Computed values

| crystal | space group | functional | remark | total spin moment per formula unit [μB] |
|---|---|---|---|---|
| Zr2Mn4Ga3C3 | C2/c | r2SCAN | - | 0.00 |
| cubic FeTi₂S₄ | #227 | r2SCAN | - | 0.83 |
| monoclinic Ga₂Al₂SiO₈ | #12 | r2SCAN | - | 0.00 |
| Ba8NiAg2 | C2/m | r²SCAN+rVV10 | - | 0.24 |
| monoclinic LiAcPuTe₃ | #11 | r²SCAN+rVV10 | - | 0.00 |
| tetragonal Mn₃Al | #139 | r2SCAN | - | 2.02 |
| monoclinic YCrOSe₂ | #12 | r2SCAN | the magnetic order is undecided | 0.00 |
| V2Se3Te | P-6m2 | SCAN+rVV10 | other calculations of this phase find no net moment | 2.06 |